Calculated properties

When PtPdTe3S (Cm) is calculated with SCAN+rVV10, the volume of the unit cell is 263.7 Å³ and the number of formula units Z is 2.
We ran r2SCAN+rVV10 on RbCuSe (Pnma, No. 62) and found that its cell volume is 381.8 Å³ and its number of atoms in the cell is 12.
When Tl2In10Sn3Te19 (C2, No. 5) is calculated with r2SCAN+rVV10, the volume of the unit cell (68 atoms) is 2468 Å³.
We ran DFT-r2SCAN on SrGa2Se4 (strontium selenogallate) (Cccm, No. 66) and found that its unit-cell volume is 761.9 Å³ and its number of formula units Z is 4.